crystal  symmetry  method  remark  result
AlSb  -  PBEsol  -  unit-cell volume 234.7 Å³; number of formula units Z 4; volume per atom 29.34 Å³
Zn3In2S6  P3m1  PBEsol+D4  -  unit cell volume 227.4 Å³; number of atoms in the cell 11
Sm5Ag11In4  #87  r2SCAN  -  unit cell volume (40 atoms) 862.0 Å³; volume per atom 21.55 Å³
MgYIr2Ga2  #164  PET-OMat-S (machine-learned potential)  -  conventional cell volume 107.6 Å³; number of formula units Z 1
Pb4SiS5  #1  r2SCAN  -  cell volume V 274.6 Å³; number of atoms in the cell 10
MgSiO3  R32  r2SCAN  -  unit cell volume (hexagonal axes) 258.8 Å³; number of formula units Z 6; volume per atom 8.628 Å³
HfNbTi2Si4  #47  r2SCAN  -  volume of the conventional unit cell 124.6 Å³; number of atoms in the cell 8; volume per atom 15.57 Å³
Na4BN2Cl  #123  PBEsol  -  unit cell volume (Z = 1) 206.5 Å³; volume per atom 25.82 Å³
Sn2Ge7Si  #1  PBEsol  -  unit-cell volume 246.5 Å³; number of formula units Z 1
pyrochlore Lu2Rh2O7  -  r2SCAN  -  conventional cell volume (88 atoms) 1004 Å³
Ca2Pd3Ga  #166  SevenNet-l3i5 (machine-learned potential)  -  cell volume V (hexagonal axes, 18 atoms) 349.2 Å³
chalcopyrite MgSiP2  -  MACE-MPA-0 (machine-learned potential)  -  unit cell volume (Z = 4) 338.5 Å³
Zr3CN  #44  PBEsol  -  unit cell volume 148.4 Å³; number of formula units Z 2
NiCu3  P4/mmm  MEAM (force field)  -  cell volume V 46.27 Å³; number of formula units Z 1
Al3B5Sb5As3  #156  mBEEF  -  cell volume 320.1 Å³; number of atoms in the cell 16; volume per atom 20.00 Å³
NiPSe3  #12  rVV10  not the ground state  unit cell volume (20 atoms) 440.4 Å³